First-principles data

compound  symmetry  case  theory  calculated Eg^dir [eV]  experimental value
cubic CuCl  F-43m, cubic  same cell size and shape as CuBr  r²SCAN+rVV10  0.627  unstrained CuCl (F-43m): band gap = 3.4 eV (direct)